Cu4TiS4 (space group I-42m)
functional: a photovoltaic cell's simulation (drift-diffusion, with HSE06's gap and AMSET on r2SCAN's bands)
power conversion efficiency under 405 nm laser illumination: 55.0 %
fill factor under 405 nm laser illumination: 89 %
Jsc/Pin (405 nm laser): 327 mA/W
Voc under 405 nm laser irradiation: 1.88 V